Compound  Space group  Method  Result
YNi2Ga3  P6/mmm  r2SCAN meta-GGA  average net Bader charge per Y atom 1.69 e; average net Bader charge per Ni atom -0.66 e; average net Bader charge per Ga atom -0.13 e
Zr₂Se  P4/nmm, tetragonal  r2SCAN meta-GGA  average net Bader charge per Zr atom 0.66 e; average net Bader charge per Se atom -1.31 e
Au₂PdGe₄  P2/m, monoclinic  r2SCAN meta-GGA  average net Bader charge per Pd atom -0.52 e; average net Bader charge per Au atom -0.50 e; average net Bader charge per Ge atom 0.38 e
CuSO₃  C2/m, monoclinic  r²SCAN+rVV10  average net Bader charge per Cu atom 1.19 e; average net Bader charge per S atom 2.65 e; average net Bader charge per O atom -1.28 e
Sn₂ZnBa₂  C2/m, monoclinic  r2SCAN meta-GGA  average net Bader charge per Ba atom 1.22 e; average net Bader charge per Zn atom -0.27 e; average net Bader charge per Sn atom -1.08 e
Pt2VAl  P4/mmm  r2SCAN meta-GGA  average net Bader charge per Pt atom -1.65 e; average net Bader charge per V atom 1.11 e; average net Bader charge per Al atom 2.20 e
Au₇Cu₅Mg  Imm2, orthorhombic  r2SCAN meta-GGA  average net Bader charge per Mg atom 1.66 e; average net Bader charge per Cu atom 0.26 e; average net Bader charge per Au atom -0.42 e
Pd₅Te₂  C2/m, monoclinic  r2SCAN meta-GGA  average net Bader charge per Pd atom -0.11 e; average net Bader charge per Te atom 0.28 e
ZnFe₂Zr₈  C2/m, monoclinic  r2SCAN meta-GGA  average net Bader charge per Zr atom 0.66 e; average net Bader charge per Fe atom -1.91 e; average net Bader charge per Zn atom -1.47 e
PdRb₂Te₃O₁₂  R-3m, rhombohedral  r2SCAN meta-GGA  average net Bader charge per Rb atom 0.91 e; average net Bader charge per Pd atom 1.62 e; average net Bader charge per Te atom 3.47 e; average net Bader charge per O atom -1.15 e
Y4PdPt3  Pmm2  r2SCAN meta-GGA  average net Bader charge per Y atom 1.73 e; average net Bader charge per Pd atom -1.47 e; average net Bader charge per Pt atom -1.81 e
PaHgCsCl₆  P-31c, trigonal  r²SCAN+rVV10  average net Bader charge per Cs atom 0.91 e; average net Bader charge per Hg atom 0.05 e; average net Bader charge per Pa atom 2.65 e; average net Bader charge per Cl atom -0.60 e
VRuPt2  P4/mmm  r2SCAN meta-GGA  average net Bader charge per V atom 1.34 e; average net Bader charge per Ru atom -0.02 e; average net Bader charge per Pt atom -0.66 e
MnBi₂Cs₂S₅  Pnma, orthorhombic  r²SCAN+rVV10  average net Bader charge per Cs atom 0.81 e; average net Bader charge per Bi atom 1.36 e; average net Bader charge per Mn atom 1.16 e; average net Bader charge per S atom -1.10 e
C14H15Cl2N3Zn  P-1  r²SCAN+rVV10  average net Bader charge per N atom -1.33 e; average net Bader charge per H atom 0.07 e; average net Bader charge per Zn atom 1.18 e; average net Bader charge per C atom 0.22 e; average net Bader charge per Cl atom -0.68 e
NH₄F·NH₃  Pca2₁, orthorhombic  r²SCAN+rVV10  average net Bader charge per N atom -1.25 e; average net Bader charge per H atom 0.48 e; average net Bader charge per F atom -0.82 e